{"compound": "NaAu₂In₃", "space_group": "No. 63", "method": "DFT (r2SCAN)", "unit cell volume (24 atoms) [Å³]": 543.4}